Calculated properties

formula; theory; remark; result
P4/mmm BaNb7O9(001) on P6/mmm YGa2(10-11); r²SCAN+rVV10; -; "work of separation per unit area 1.40 J m⁻²; minimum distance across the interface d_min 2.15 Å; ΔΦ (BaNb7O9 relative to YGa2) -1.02 eV"
orthorhombic ScSi(001)/tetragonal TeO2(100) stack; r²SCAN+rVV10; this method failed a lab check: work of separation; work of separation per unit area 2.32 J m⁻²
c-BN(110)/orthorhombic GeS(001) stack, fit 3; r²SCAN+rVV10; -; "work of separation per unit area 0.539 J m⁻²; minimum distance across the interface d_min 2.17 Å; interface dipole Δ 0.798 eV"
hexagonal Ti5Si3(10-10)/HfO2(010) (Pbca) stack; r²SCAN+rVV10; this method failed a lab check: work of separation; work of separation per unit area 2.61 J m⁻²
cubic CdS(110)/α-Ge3N4(10-10) stack; r²SCAN+rVV10; -; "work of separation per unit area 1.27 J m⁻²; minimum distance across the interface d_min 2.16 Å; interface dipole Δ 0.293 eV"
hexagonal Ti5Si3(10-10)/bcc Ra(110) stack; r²SCAN+rVV10; -; "work of separation per unit area 1.73 J m⁻²; minimum distance across the interface d_min 3.38 Å; ΔΦ (Ti5Si3 relative to Ra) 1.28 eV"
bcc V(100)/cubic SrZrO3(100) stack; r²SCAN+rVV10; this method failed a lab check: work of separation; work of separation per unit area 2.69 J m⁻²
Pm-3n Nb3Pt(110) on C2/m CuAl(11-2); r²SCAN+rVV10; -; "work of separation per unit area 4.39 J m⁻²; minimum distance across the interface d_min 2.49 Å; ΔΦ (Nb3Pt relative to CuAl) -0.57 eV"